With r²SCAN+rVV10 with HSE06 band edges, we obtain for orthorhombic Rh₂O₃(100) on an orthorhombic Y₃TaO₇(010) substrate a valence band offset of the film with respect to the substrate of 0.31 eV and a conduction band offset of the film with respect to the substrate of -2.19 eV.
With r²SCAN+rVV10 with HSE06 band edges, we obtain for a monoclinic NbSb₂(20-1) contact on monoclinic Ta₂O₅(100) (remark: this method failed a lab check: a barrier's change between two metals on one substrate) an n-type Schottky barrier of 0.94 eV and a p-type Schottky barrier of 3.74 eV.